| Crystal | Symmetry | Functional | Density [g/cm³] | Energy above competing phases [meV/atom] | Cohesive energy [eV/atom] |
|---|---|---|---|---|---|
| Ba₄AsBr₅ | No. 71 | r2SCAN | 4.18 | 30 | 4.02 |